Calculated properties

formula	symmetry	functional	result
orthorhombic NbMoAgAl₅	Pmm2, #25	DFT-r2SCAN	unit-cell volume (Z = 1) 125.1 Å³
BaSO4	P4/nmm	r2SCAN+rVV10	unit cell volume (12 atoms) 169.3 Å³; volume per atom 14.11 Å³
monoclinic Ba₃Sr	C2/m, #12	PET-MAD-S 1.6 (machine-learned potential)	unit-cell volume 1015 Å³; number of atoms in the cell 16
monoclinic SnTiO₃	P2₁/m, #11	DFT-PBEsol	unit-cell volume 141.5 Å³; number of formula units Z 2